DFT results

Calculations on SrCaNi10 [Pmmm] with r2SCAN yield a mean atomic volume of 13.8 Å^3/atom.